Computed values

compound; space group; theory; remark; total magnetic moment [μB per formula unit]
hexagonal Sr₂Ga₂I; P6₃/mmc; rev-vdW-DF2; -; 0.00
trigonal Ta₃Mn₇FeAl; P3m1; DFT-PBEsol; other calculations of this phase find no net moment; 1.27
monoclinic Er₂CuCl₇; C2; vdW-DF3-opt2; 4f moments left out; 0.00
monoclinic LiGd₄H₃Cl₈; Pm; DFT-r2SCAN; the magnetic order is undecided; 0.00
monoclinic Sr₃NiAg; C2/m; DFT-r2SCAN; -; 0.31
hexagonal HfAgGa; P6̄m2; DFT-r2SCAN; -; 0.00
monoclinic LiSi(HF₂)F₄; C2/c; r2SCAN+rVV10; -; 0.00
La2Cu2In; P4/mbm; DFT-r2SCAN; -; 0.00
Ti2WIn; Fm-3m; r2SCAN+rVV10; -; 0.00
CoRuNi16; C2/m; DFT-r2SCAN; another spin order may be lower; 14.87
RbNaO; P4/nmm; DFT-r2SCAN; -; 0.00
cubic MnFeAuAl; F4̄3m; DFT-PBEsol; another spin order may be lower; 4.89
rhombohedral ErNi₃Al₉; R32; DFT-r2SCAN; 4f moments left out; 0.00
orthorhombic MgSn₂O₅; Cmcm; DFT-r2SCAN; -; 0.00
hexagonal Rb₂SnSi₃O₉; P6₃/m; r2SCAN+rVV10; -; 0.00
NdTbS3; Pnma; DFT-r2SCAN; 4f moments left out; 0.00